Computed values

compound; space group; functional; remark; result
triclinic In3ZrF7; P1; r2SCAN and r2SCAN+rVV10; signs depend on the cell's orientation; "electro-optic coefficient r43 -1.60 pm/V; electro-optic coefficient r33 0.89 pm/V; electro-optic coefficient r61 -0.59 pm/V; electro-optic coefficient r12 0.50 pm/V; electro-optic coefficient r62 -0.46 pm/V; electro-optic coefficient r41 0.27 pm/V"
BaSnSi3O9; P-6c2; r²SCAN; signs depend on the cell's orientation; electro-optic coefficient r22 -1.01 pm/V
rhombohedral Ag3SF; R3; r²SCAN; signs depend on the cell's orientation; "electro-optic coefficient r51 3.03 pm/V; electro-optic coefficient r13 2.69 pm/V; electro-optic coefficient r11 -1.76 pm/V; electro-optic coefficient r22 1.38 pm/V; electro-optic coefficient r33 -1.32 pm/V; electro-optic coefficient r41 -0.32 pm/V"
monoclinic TlVO2(SO4)·3H2O; P21; r²SCAN; signs depend on the cell's orientation; "electro-optic coefficient r22 -6.13 pm/V; electro-optic coefficient r61 -6.02 pm/V; electro-optic coefficient r32 4.06 pm/V; electro-optic coefficient r12 -3.21 pm/V; electro-optic coefficient r43 3.03 pm/V; electro-optic coefficient r41 1.41 pm/V"
monoclinic KSmP2S6; P21; r²SCAN; signs depend on the cell's orientation; "electro-optic coefficient r12 1.17 pm/V; electro-optic coefficient r22 1.04 pm/V; electro-optic coefficient r61 0.78 pm/V; electro-optic coefficient r41 -0.47 pm/V; electro-optic coefficient r32 -0.46 pm/V; electro-optic coefficient r43 -0.24 pm/V"
monoclinic LaYO3 (lanthanum yttrium oxide); C2; r²SCAN; signs depend on the cell's orientation; "electro-optic coefficient r52 0.04 pm/V; electro-optic coefficient r63 0.00 pm/V"
triclinic Ca4Ti4GeSi3O20; P1; r²SCAN; signs depend on the cell's orientation; "electro-optic coefficient r43 -0.35 pm/V; electro-optic coefficient r63 -0.25 pm/V; electro-optic coefficient r23 -0.12 pm/V; electro-optic coefficient r52 0.12 pm/V; electro-optic coefficient r53 0.11 pm/V; electro-optic coefficient r13 -0.08 pm/V"
triclinic SbSeS5; P1; r2SCAN and r2SCAN+rVV10; signs depend on the cell's orientation; "electro-optic coefficient r32 -3.37 pm/V; electro-optic coefficient r53 3.17 pm/V; electro-optic coefficient r41 2.91 pm/V; electro-optic coefficient r11 2.08 pm/V; electro-optic coefficient r21 2.00 pm/V; electro-optic coefficient r52 1.84 pm/V"
trigonal MgZnO2; P3m1; r²SCAN; signs depend on the cell's orientation; "electro-optic coefficient r13 -1.47 pm/V; electro-optic coefficient r51 -1.27 pm/V; electro-optic coefficient r22 0.32 pm/V; electro-optic coefficient r33 -0.28 pm/V"
tetragonal AgBiW2O8 (silver bismuth tungstate); I-4; r²SCAN; signs depend on the cell's orientation; "electro-optic coefficient r51 3.54 pm/V; electro-optic coefficient r41 -3.24 pm/V; electro-optic coefficient r13 0.74 pm/V; electro-optic coefficient r63 -0.45 pm/V"
orthorhombic CdSiAsP; I212121; r²SCAN; signs depend on the cell's orientation; "electro-optic coefficient r63 3.61 pm/V; electro-optic coefficient r41 3.57 pm/V; electro-optic coefficient r52 3.45 pm/V"
triclinic ZnGa2SeS3; P1; r²SCAN; signs depend on the cell's orientation; "electro-optic coefficient r32 -0.09 pm/V; electro-optic coefficient r12 0.07 pm/V; electro-optic coefficient r43 -0.05 pm/V; electro-optic coefficient r62 0.04 pm/V; electro-optic coefficient r33 0.03 pm/V; electro-optic coefficient r21 -0.03 pm/V"
triclinic BiGeF5; P1; r²SCAN; signs depend on the cell's orientation; "electro-optic coefficient r52 -1.00 pm/V; electro-optic coefficient r42 -0.66 pm/V; electro-optic coefficient r23 -0.63 pm/V; electro-optic coefficient r22 -0.54 pm/V; electro-optic coefficient r43 0.43 pm/V; electro-optic coefficient r61 0.35 pm/V"